Simulation summary

[PET-OMat-S (machine-learned potential)] B2 NiAl (space group Pm-3m): cell volume (Z = 1) = 24.03 Å³, volume per atom = 12.02 Å³